First-principles data

DFT (r2SCAN) predicts that Sc6Pd5In (space group Immm) has a resistivity–mean free path product along the worst axis of 14.8 ×10⁻¹⁶ Ω m².
DFT (r2SCAN) gives Ti6RhPt5 (space group C2/m) a resistivity–mean free path product along the worst axis of 12.3 ×10⁻¹⁶ Ω m².